| Crystal | Symmetry | Method | Result |
|---|---|---|---|
| Fe2Pb3F12 | P-1 | r2SCAN+U | mean Bader charge on lead atoms 1.64 e; mean Bader charge on iron atoms 2.14 e; mean Bader charge on fluorine atoms -0.77 e |
| ytterbium chromite orthochromite | - | r2SCAN+U | mean Bader charge on ytterbium atoms 2.13 e; mean Bader charge on chromium atoms 1.87 e; mean Bader charge on oxygen atoms -1.33 e |
| BaAu2GaGe | P4/nmm | DFT-r2SCAN | mean Bader charge on barium atoms 1.33 e; mean Bader charge on gold atoms -0.88 e; mean Bader charge on gallium atoms 0.39 e; mean Bader charge on germanium atoms 0.06 e |
| CuPSe3 | P4_2/mnm | DFT-r2SCAN | mean Bader charge on copper atoms 0.43 e; mean Bader charge on phosphorus atoms 0.50 e; mean Bader charge on selenium atoms -0.31 e |